Simulation summary

HSE06 run on rhombohedral lead scandium niobate (R3, No. 146) finished: volume of the unit cell (hexagonal axes, 30 atoms) = 409.5 Å³
r²SCAN run on ditantalum silicide (I4/mcm, No. 140) finished: unit cell volume = 192.1 Å³, number of formula units Z = 4, volume per atom = 16.01 Å³
HISS run on rock-salt indium nitride (Fm3̄m, No. 225) finished: unit-cell volume (8 atoms) = 97.63 Å³
r²SCAN+rVV10 run on Ca₂SbCl (R3̄m, No. 166) finished: cell volume (hexagonal axes, 12 atoms) = 353.2 Å³
PET-OMAD-S (machine-learned potential) run on rock-salt SnTe (Fm-3m) finished: cell volume V (Z = 4) = 247.8 Å³
r²SCAN run on calcium ruthenium tungsten oxide Ca₂₄Ru₅WO₃₆ (P1̄, No. 2) finished: conventional cell volume (66 atoms) = 842.2 Å³, volume per atom = 12.76 Å³
r²SCAN run on Ho₃Ni₆In₂ intermetallic (Im3̄m, No. 229) finished: conventional cell volume (Z = 4) = 743.2 Å³, volume per atom = 16.89 Å³
r²SCAN run on calcium magnesium oxide (Pmmn, No. 59) finished: volume of the unit cell (8 atoms) = 92.87 Å³, volume per atom = 11.61 Å³
r²SCAN run on AlIn₂As₂Sb (P3m1, No. 156) finished: unit-cell volume (Z = 1) = 172.3 Å³, volume per atom = 28.71 Å³
r²SCAN+rVV10 run on thorium aluminum carbide Th₂Al₂C₃ (Pnnm, No. 58) finished: cell volume = 219.7 Å³, number of formula units Z = 2
r²SCAN-L run on BiIn (P4/mmm) finished: conventional cell volume = 60.76 Å³, number of formula units Z = 1, volume per atom = 30.38 Å³
HSE06+D3(BJ) run on C₇H₁₀NO₅P (P1̄, No. 2) finished: cell volume (Z = 2) = 436.6 Å³
r²SCAN run on ZrPtO4 (I41md) finished: unit cell volume (24 atoms) = 286.5 Å³, volume per atom = 11.94 Å³
mBEEF run on Lu2InGaN4 (Amm2) finished: unit cell volume = 240.2 Å³, number of atoms in the cell = 16
r²SCAN run on MgZr4Rh5 (P4/mmm) finished: cell volume (Z = 1) = 171.9 Å³
SevenNet-0 (machine-learned potential) run on PbSe2 (Pbcn) (remark: doubtful) finished: volume of the unit cell (Z = 4) = 366.9 Å³, volume per atom = 30.58 Å³
r²SCAN run on Al₂Cu₂PtIrHf₂ (P4̄m2, No. 115) finished: cell volume (8 atoms) = 123.6 Å³
r²SCAN run on La8SnGe5 (I-4) finished: cell volume V = 850.9 Å³, number of formula units Z = 2
HSE06 run on trigonal lithium niobate finished: unit cell volume (hexagonal axes) = 315.2 Å³, number of atoms in the cell = 30
PBEsol run on NaLiMgCoF6 (R3) finished: volume of the conventional unit cell (hexagonal axes, Z = 3) = 331.9 Å³
r²SCAN+D3(BJ) run on ordered PtS₀.₄Se₀.₈Te₀.₈ (P3m1, No. 156) finished: cell volume V (15 atoms) = 326.4 Å³, volume per atom = 21.76 Å³
BKS (force field) run on α-quartz silica (P3₂21, No. 154) finished: unit-cell volume = 114.5 Å³, number of formula units Z = 3, volume per atom = 12.72 Å³
CHGNet 0.3.0 (machine-learned potential) run on iron(III) niobate (Cmmm, No. 65) (remark: not the ground state) finished: unit cell volume (Z = 2) = 138.3 Å³, volume per atom = 11.53 Å³
LDA run on cadmium manganese sulfide CdMnS₂ (P3m1, No. 156) (remark: not the ground state) finished: unit cell volume (Z = 1) = 89.26 Å³
r²SCAN run on barium rhodium cobalt arsenide BaRhCoAs₂ (F222, No. 22) finished: unit cell volume = 408.3 Å³, number of atoms in the cell = 20
r²SCAN run on BeZnSiO₄ (R3̄, No. 148) finished: unit cell volume (hexagonal axes) = 1315 Å³, number of atoms in the cell = 126
PBEsol run on Ca₆SeTe₅ (C2/m, No. 12) finished: unit cell volume = 725.8 Å³, number of atoms in the cell = 24
r²SCAN run on MnFeGa2 (P4/mmm) finished: cell volume (4 atoms) = 53.72 Å³
r²SCAN+rVV10 run on Ag4Ti3S8 (P3m1) finished: volume of the unit cell (Z = 1) = 298.9 Å³
PBE run on Mo2NiB2 (Immm) finished: unit-cell volume (10 atoms) = 103.6 Å³
r²SCAN run on Mg₃TiCu₂ intermetallic (P4/nmm, No. 129) finished: cell volume = 203.2 Å³, number of formula units Z = 2, volume per atom = 16.93 Å³
r²SCAN run on PdPt₃ intermetallic (I4/mmm, No. 139) finished: volume of the unit cell = 122.4 Å³, number of formula units Z = 2, volume per atom = 15.30 Å³